Compound & Symmetry & Functional & Remark & Mixing energy relative to CuGaSe$_{2}$ and CuGaTe$_{2}$ in the I$\bar{4}$2d structure [meV atom⁻¹] \\
\hline
CuGaSeTe & Cc & SCAN+rVV10 & doubtful: it includes the strain energy of another functional's geometry & 13.16 \\